First-principles data

1. Al5C3N in P6_3/mmc: r2SCAN meta-GGA energy above the ground-state hull 47 meV/atom, crystal binding energy relative to isolated atoms 5.55 eV/atom, D_calc 3.08 g/cm3; vs expt.: Al5C3N (P63mc): density 3.039 g/cm³ (X-ray density, X-ray diffraction)